Compound & Space group & Theory & Remark & Result \\
\hline
Al3CoIr2 & P4/mmm & r2SCAN+SOC & - & net magnetic moment 0.42 μB/formula unit \\
InPd4Fe & C2/m & DFT-r2SCAN & - & net magnetic moment 3.8 μB per formula unit \\
GeBPO5 & C2/c & r2SCAN+rVV10 & - & net moment 0.00 μB/formula unit \\
BaLuCuSe3 & Cmcm & DFT-r2SCAN & - & magnetic moment 0.00 μB/formula unit \\
RhNiMnTa & I-4m2 & DFT-PBEsol & - & magnetic moment per formula unit 0.00 μB \\
monocalcium aluminate (CaAl2O4) & P2_1/m & DFT-r2SCAN & - & net magnetic moment 0.00 μB per formula unit \\
Hf2SiAsTe2 & P-4m2 & r2SCAN+rVV10 & - & net moment 0.00 μB/formula unit \\
PuBi2CaO8 & Cmmm & DFT-r2SCAN & - & total magnetic moment per formula unit 0.00 μB \\
Ga3SbAs2 & Cc & r2SCAN+rVV10 & - & total spin moment 0.00 μB per formula unit \\
Nb2LiTe4 & P3m1 & DFT-r2SCAN & - & total magnetic moment 0.26 μB/formula unit \\
CoCuMn2Se4 & P-42m & DFT-PBEsol & doubtful; another spin order may be lower & total magnetic moment 6.0 μB/formula unit \\
Mn12Nb2Ti3Lu & Cm & DFT-r2SCAN & the magnetic order is undecided & total magnetic moment per formula unit 1.23 μB \\
CaSb2Te4 & R-3m & r2SCAN+rVV10 & - & net magnetic moment 0.00 μB per formula unit \\
spinel magnesium thiochromite & - & DFT-HSE06 & - & total spin moment per formula unit 6.00 μB \\
Ir5Fe & Cmmm & DFT-r2SCAN & - & total magnetic moment per formula unit 0.00 μB \\
CuCo2CrN & P4/mmm & PBEsol+SOC & another spin order may be lower & magnetic moment per formula unit 3.76 μB \\